First-principles data

1. rhombohedral CaHgO2 (space group R-3m, no. 166): r2SCAN0 low-frequency dielectric constant 7
2. tetragonal Ga2AlNP2 (space group I-4m2, no. 119): DFT (PBEsol) (remark: doubtful) low-frequency dielectric constant 14
3. triclinic In2AlGaB2N6 (space group P1, no. 1), external pressure of 1.5 GPa: r2SCAN meta-GGA low-frequency dielectric constant 11
4. trirutile-type nickel tantalate: DFT (PBE) low-frequency dielectric constant 34; vs measured: static permittivity 25 (ceramic, at microwave frequency)
5. tetragonal Be2SnSiP4 (space group I-4, no. 82): r2SCAN meta-GGA low-frequency dielectric constant 11